Calculated properties

amorphous Ge49S51 / r2SCAN+rVV10 (remark: a learned potential made the glass; its conductivities tend to be high) / minimum thermal conductivity κ$_{min}$ at 300 K from the Cahill model: 0.50 W/m·K / glass-limit thermal conductivity from Cahill's formula for T ≫ Θ$_D$: 0.52 W/m·K / longitudinal wave velocity: 3.54 km/s / transverse sound velocity v$_t$: 2.03 km/s
Zr$_{0.82}$La$_{0.18}$O$_x$N$_y$ glass (N/(N+O) = 0.42) / r2SCAN+rVV10 (remark: a learned potential made the glass) / minimum thermal conductivity κ$_{min}$ at 300 K from the Cahill model: 0.98 W/m·K / glass-limit thermal conductivity from Cahill's formula for T ≫ Θ$_D$: 1.1 W/m·K / longitudinal wave velocity: 5.71 km/s / transverse sound velocity v$_t$: 2.97 km/s
amorphous As40In9Se51 / r2SCAN+rVV10 (remark: a learned potential made the glass; its conductivities tend to be high) / minimum thermal conductivity κ$_{min}$ at 300 K from the Cahill model: 0.30 W/m·K / glass-limit thermal conductivity from Cahill's formula for T ≫ Θ$_D$: 0.31 W/m·K / longitudinal wave velocity: 2.45 km/s / transverse sound velocity v$_t$: 1.32 km/s
Si$_{0.91}$Zr$_{0.09}$O$_2$ glass / r2SCAN+rVV10 (remark: a learned potential made the glass; the cells have voids) / minimum thermal conductivity κ$_{min}$ at 300 K from the Cahill model: 1.0 W/m·K / glass-limit thermal conductivity from Cahill's formula for T ≫ Θ$_D$: 1.1 W/m·K / longitudinal wave velocity: 5.50 km/s / transverse sound velocity v$_t$: 3.42 km/s
amorphous Zn80W20 oxide / r2SCAN+rVV10 (remark: a learned potential made the glass) / minimum thermal conductivity κ$_{min}$ at 300 K from the Cahill model: 0.78 W/m·K / glass-limit thermal conductivity from Cahill's formula for T ≫ Θ$_D$: 0.84 W/m·K / longitudinal wave velocity: 4.21 km/s / transverse sound velocity v$_t$: 2.07 km/s
Al$_{0.52}$Si$_{0.35}$Ta$_{0.13}$O$_{1.805}$ glass / r2SCAN+rVV10 (remark: a learned potential made the glass) / minimum thermal conductivity κ$_{min}$ at 300 K from the Cahill model: 1.1 W/m·K / glass-limit thermal conductivity from Cahill's formula for T ≫ Θ$_D$: 1.2 W/m·K / longitudinal wave velocity: 5.66 km/s / transverse sound velocity v$_t$: 3.22 km/s
Ge$_{20}$Sb$_{29}$Si$_{20}$Te$_{31}$ glass / r2SCAN+rVV10 (remark: a learned potential made the glass; its conductivities tend to be high) / minimum thermal conductivity κ$_{min}$ at 300 K from the Cahill model: 0.34 W/m·K / glass-limit thermal conductivity from Cahill's formula for T ≫ Θ$_D$: 0.35 W/m·K / longitudinal wave velocity: 2.86 km/s / transverse sound velocity v$_t$: 1.63 km/s
Si$_{0.56}$Ge$_{0.36}$Ca$_{0.08}$O$_{1.92}$ glass / r2SCAN+rVV10 (remark: a learned potential made the glass) / minimum thermal conductivity κ$_{min}$ at 300 K from the Cahill model: 0.88 W/m·K / glass-limit thermal conductivity from Cahill's formula for T ≫ Θ$_D$: 0.97 W/m·K / longitudinal wave velocity: 4.78 km/s / transverse sound velocity v$_t$: 2.87 km/s